First-principles data

[HISS] rhodium monoboride (P63/mmc): cell volume (4 atoms) = 39.37 Å³
[r2SCAN+U] MnPaAsO6 (P-31c): conventional cell volume (18 atoms) = 220.3 Å³, volume per atom = 12.24 Å³
[PBE] V2MoCo9 (R3m): unit-cell volume (hexagonal axes) = 397.4 Å³, number of formula units Z = 3, volume per atom = 11.04 Å³
[PBEsol] KLaZr2Se6 (P4/mmm): unit cell volume (Z = 1) = 275.5 Å³